Calculated properties

Calculations on CsPrZnTe₃ (space group Cmcm, No. 63) with DFT-r2SCAN yield a formation energy from the elements of -1.32 eV atom⁻¹.
Calculations on CuMnS₂ (space group Pmma, No. 51) with DFT-r2SCAN yield a formation energy from the elements of -0.67 eV atom⁻¹.
With DFT-r2SCAN, we obtain for Fr₂MgZn₃F₁₂ (space group R3̄m, No. 166) a formation energy from the elements of -2.65 eV atom⁻¹.
Calculations on Hf₃Rh₆Zn₂Ga (space group Immm, No. 71) with DFT (LDA) (remark: doubtful: it includes the strain energy of another functional's geometry) yield a formation energy from the elements of -0.90 eV atom⁻¹.
With r2SCANh, we obtain for gallium(III) telluride (space group Cc, No. 9) a formation energy from the elements of -0.44 eV atom⁻¹. Measurements on Ga2Te3 (α, F-43m) find a formation enthalpy of -239 kJ/mol, or -0.495 eV/atom.
Calculations on Ag₂In₂SeSTe₂ (space group R3m, No. 160) (superlattice, 1/1 stacking) with MS-PBEl (remark: doubtful: it includes the strain energy of another functional's geometry) yield a formation energy from the elements of -0.23 eV atom⁻¹.
Calculations on half-Heusler zirconium nickel tin (space group F4̄3m, No. 216) with r2SCAN, corrected for spin-orbit coupling yield a formation energy from the elements of -0.75 eV atom⁻¹.
With SevenNet-0 (machine-learned potential), we obtain for AlGaIn6N6P2 (space group Cm) a formation energy from the elements of -0.05 eV atom⁻¹.
With DFT-r2SCAN, we obtain for Mg3Sc2Al8Te8S10 (space group R-3m) a formation energy from the elements of -1.17 eV atom⁻¹.
With r2SCAN+U, we obtain for MgFeAs2O7 (space group P21/c) a formation energy from the elements of -1.83 eV atom⁻¹.
Calculations on Y₆Pt₂Al (space group Immm, No. 71) with DFT-r2SCAN yield a formation energy from the elements of -0.76 eV atom⁻¹.
With DFT-r2SCAN, we obtain for La₂NiAu (space group Pmn2₁, No. 31) a formation energy from the elements of -0.55 eV atom⁻¹.
Calculations on HfWCN (space group P3m1, No. 156) with r2SCAN+rVV10 (remark: doubtful: it includes the strain energy of another functional's geometry) yield a formation energy from the elements of -0.51 eV atom⁻¹.
With r2SCAN+rVV10, we obtain for AgAuCl₂ (space group C2/m, No. 12) a formation energy from the elements of -0.45 eV atom⁻¹.
Calculations on In₃CrF₆ (space group Pnnm, No. 58) with r2SCAN+U yield a formation energy from the elements of -2.33 eV atom⁻¹.
With DFT-PBEsol, we obtain for TiVNb₂O₈ (space group Immm, No. 71) a formation energy from the elements of -2.71 eV atom⁻¹.
With DFT-r2SCAN, we obtain for TbDyAg₂S₄ (space group Cmm2, No. 35) a formation energy from the elements of -1.57 eV atom⁻¹.
With DFT-r2SCAN, we obtain for BaMgAuZn₂ (space group Imm2, No. 44) a formation energy from the elements of -0.38 eV atom⁻¹.
Calculations on Ga₂Al₂As₃Sb (space group Cmm2, No. 35) with vdW-DF3-opt2 yield a formation energy from the elements of -0.34 eV atom⁻¹.
Calculations on CaBiTaO₅ (space group Pbca, No. 61) with r2SCANh yield a formation energy from the elements of -2.66 eV atom⁻¹.
Calculations on CaMgTeSO₈ (space group P3m1, No. 156) with DFT-PBEsol yield a formation energy from the elements of -1.82 eV atom⁻¹.
Calculations on CsTlTcFCl₅ (space group P4₂mc, No. 105) with SevenNet-l3i5 (machine-learned potential) yield a formation energy from the elements of -1.36 eV atom⁻¹.
With DFT-r2SCAN, we obtain for Nb₅GaSb₂ (space group I4/mcm, No. 140) a formation energy from the elements of -0.39 eV atom⁻¹.
With DFT-r2SCAN, we obtain for CsRb₂SiF₇ (space group P4/mbm, No. 127) a formation energy from the elements of -3.33 eV atom⁻¹.